First-principles data

According to SevenNet-l3i5+D3(BJ) (machine-learned potential), Mg2GeO4 [P-3m1] has a volume of the unit cell (14 atoms) of 155.0 Å³.
According to PET-OMat-S (machine-learned potential), Fe2CoAl [P4/mmm] has a unit cell volume of 47.58 Å³ and a number of atoms in the cell of 4.